Computed values

| formula | space group | case | method | result |
|---|---|---|---|---|
| Mn2 O16 P5 | P2/c | - | r2SCAN+U shifted to the HSE06 gap | direct absorption at 589 nm 2.4 per μm; efficiency of an ideal solar cell 0.5 μm thick by direct absorption 2.4 % |
| Cl6 Mg1 Rb2 Sn1 | Fm-3m | - | r2SCAN+rVV10 | calculated least direct gap 3.72 eV; calculated band gap with spin-orbit coupling 3.34 eV |
| Al4 S1 Se1 Si2 | P1 | - | WC | energy relative to the I-4 order 40.38 meV/atom |
| B3 Mo2 | Cmcm | - | DFT (r2SCAN) | nearest neighbours (B–B) 1.77 Å; nearest neighbours (Mo–B) 2.26 Å |
| Mg5InTe6 | R-3m | - | DFT (r2SCAN) | bulk modulus 49 GPa |
| cadmium diarsenide | P4_12_12 | for T = 300 K | r2SCAN+rVV10 | lattice thermal conductivity within one 100 nm grain (a) 1.8 W/(m K); lattice thermal conductivity within one 100 nm grain (b) 1.8 W/(m K); lattice thermal conductivity within one 100 nm grain (c) 1.6 W/(m K) |
| V5In | Cmmm | - | DFT (r2SCAN) | net moment 0.0 μB per atom |
| F4 Na1 Rb3 | I4/mmm | - | r2SCAN shifted to the HSE06 gap | refractive index at long wavelengths 1.42; electronic permittivity 2.01; refractive index at 589 nm 1.42; birefringence at long wavelengths 0.005; birefringence at 589 nm 0.005; Abbe number 91 |
| Rh1 Ru4 Y5 | P4/mmm | - | DFT (r2SCAN) | bulk modulus 119 GPa |
| C6H4BCl3N2S | C2/m | - | DD-r2SCANH | calculated band gap 4.2 eV |
| Fe1 Li4 O6 Sb1 | C2 | - | r2SCAN+U | rms displacement at 298 K (Sb, a) 0.058 Å; rms displacement at 298 K (Sb, b) 0.057 Å; rms displacement at 298 K (Sb, c) 0.066 Å; rms displacement at 298 K (O, a) 0.077 Å; rms displacement at 298 K (O, b) 0.076 Å; rms displacement at 298 K (O, c) 0.079 Å |
| ZrNbPd14 | P4/mmm | - | DFT (r2SCAN) | colour CIELAB (L*) 83; colour CIELAB (a*) -1; colour CIELAB (b*) 2; colour CIELAB (C*) 2 |
| HfTiIr2 | Imma | - | hybrid DFT (HSE06) | longitudinal speed of sound in a polycrystal 4.601 km/s; transverse speed of sound in a polycrystal 2.262 km/s; elastic Debye temperature 299.7 K |
| Au4 Ca2 In1 Zn3 | P-4m2 | - | DFT (r2SCAN) | absorption of a small sphere in water (400 to 700 nm) 27 μm²/μm³; absorption of a small sphere in water (700 to 1350 nm) 2.9 μm²/μm³ |
| Ba2LaMoO6 | C2/m | - | r2SCAN+U shifted to the HSE06 gap | calculated onset above band gap 1.71 eV; onset of direct absorption at 10 per μm 3.16 eV; direct absorption at 589 nm 0.22 per μm; efficiency of an ideal solar cell 0.5 μm thick by direct absorption 5.7 % |
| Ca1 Fe1 La1 O6 Sn1 | Pc | - | r2SCAN+rVV10 | calculated band gap 1.9 eV |